According to r²SCAN with independent particles and r²SCANh's gap, at long wavelengths, SnWO4 in Pnna (gap: own, wavelength: 589, thickness: 500) has a zero-frequency IPA refractive index n(0) of 2.484 and a Δn(ω→0) in the IPA of 0.216.

According to TPSS, TiHfSiGe in No. 11 ((001) in-plane biaxial strain of +2.4%, no out-of-plane cell relaxation) has a calculated E_gap of 0.00 eV.

According to r2SCAN, Pt3Ni4V in No. 139 has a bulk modulus B of 225 GPa.

At the r2SCAN level, C6H11I3N2O in No. 14 (remark: without LO-TO splitting) shows a maximum zone-center phonon frequency (no LO-TO splitting) of 3645 cm⁻¹.

At the r²SCAN shifted to the HSE06 gap level, ZnErAsO in No. 129 (remark: 4f levels left out) shows a calculated absorption threshold measured from the band-gap energy of 0.64 eV, a direct absorption edge (α = 10 μm⁻¹) of 2.89 eV, an optical absorption coefficient for vertical transitions at a wavelength of 589 nm of 0.074 per μm and a η_max of an ideal 0.5 μm thick solar cell (direct transitions only) of 10.7 %.

According to r²SCAN+U, FeBa3O4 in No. 167 has a mean Fe spin moment together with the spin it induces in its surroundings of 4 Bohr magnetons.

At the WC level, BaSrZn2SiGa in No. 156 (remark: doubtful: the average over energy may be far from the value at the Fermi level itself, and can even change the other way) shows a DOS near EF (about ±0.2 eV) of 0.598 states/eV per atom.

At the r2SCAN level, TaCaO2N in No. 26 shows an ε∞ of 6.09, an ionic contribution to the dielectric constant of 56.0, an optical index n of 2.47, a Δn of 0.423, a sub-bandgap reflectance of 0.179 and an electronic dipole polarizability of 9.22 Å³ per formula unit.

According to r²SCAN+U+rVV10, Mn2KRb3Cl8 in No. 164 has an EFG Vzz (K) of -1.45 ×10²¹ V/m², a ηQ(K) of 0.00, an unsigned quadrupole coupling constant (QCC) of K of 2.11 MHz, a highest NQR transition frequency for K of 1.06 MHz, an EFG Vzz (Mn) of -3.70 ×10²¹ V/m² and a ηQ(Mn) of 0.00.

At the r2SCAN level, Zn4La (001) in No. 63 (a half-occupied layer of Zn termination above LaZn2) shows an outward displacement of the outermost Zn atoms relative to the slab centre of -0.29 Å.

According to PBEsol, PdTiSi in No. 187 has an e-ph resistivity at 300 K (I ∥ ab) of 46.18 μΩ cm, a c-axis ρe-ph at 300 K of 15.27 μΩ cm, a λep of 0.279 and an electron mean free path at 300 K of 6.488 nm.

According to PBEsol, half-Heusler BiNiY in No. 216 has a shear modulus G of 55 GPa and a Young modulus of 138 GPa.

At the r2SCAN level, Al2CuNi3Ti2 in No. 156 shows an EFG Vzz (Cu) of -2.28 ×10²¹ V/m², a ηQ(Cu) of 0.00, an unsigned quadrupole coupling constant (QCC) of Cu of 12.2 MHz and a highest NQR transition frequency for Cu of 6.08 MHz.

According to r²SCAN+U, BaV(SO4)2 in R-3 has an energy separation to the next valence band of the same spin of 0.12 eV.

According to r²SCAN+SOC, the (100) surface of SrZn2InGa in I4mm (8.8 Å film) has a work function φ of 3.57 eV.

At the r²SCAN+rVV10 with HSE06 band edges level, P-3m1 HfS2(0001)/Fm-3m Cs2SnCl6(111) shows a barrier height for holes going from HfS2 to Cs2SnCl6 of 0.998 eV and a barrier height for electrons going from Cs2SnCl6 to HfS2 of -1.07 eV.